DFT results

| Formula | Symmetry | Theory | Result |
|---|---|---|---|
| TiPtSSe3 | C2/m | rev-vdW-DF2 | unit cell volume 511.3 Å³; number of formula units Z 4 |
| MoAl5 | P6322 | mBEEF | unit cell volume 180.1 Å³; number of formula units Z 2 |
| MgCu2Se2 | R-3m | MACE-MPA-0 (machine-learned potential) | unit cell volume (hexagonal axes, Z = 3) 276.7 Å³ |
| MgBeCd4Se6 | P3m1 | SevenNet-0 (machine-learned potential) | unit cell volume 327.6 Å³; number of formula units Z 1 |
| CaNi5O10 | C2/m | DFT (r2SCAN) | unit cell volume (Z = 2) 374.1 Å³; volume per atom 11.69 Å³ |
| Pb3Se2Te | P-3m1 | r2SCAN+rVV10 | unit cell volume (Z = 1) 183.5 Å³ |
| NiTe2 | P63/mmc | DFT (r2SCAN) | unit cell volume 291.7 Å³; number of atoms in the cell 12; volume per atom 24.31 Å³ |
| MgZrPdGa | F-43m | MS2 | unit cell volume 279.0 Å³; number of atoms in the cell 16; volume per atom 17.44 Å³ |